First-principles data

ordered Hg0.5Zn0.5S in Pmc21, (110) face, top layer HgZnS2, then HgZnS2, from the bulk band edges / DFT-r2SCAN / valence band maximum below the vacuum level: 5.96 eV
Ag2ScGaSe4 in I-4, (110) face, top layer Se, then AgSc, from the bulk band edges / r2SCAN+rVV10 / valence band maximum below the vacuum level: 6.82 eV
InRhF6 in C2/m, sheet, 3 layers / r2SCAN+D3(BJ) / valence band maximum below the vacuum level: 7.69 eV
SnGeSi4 in I-4m2, (100) face, slab thickness 8.0 Å, H-passivated / optB86b-vdW / valence band maximum below the vacuum level: 4.58 eV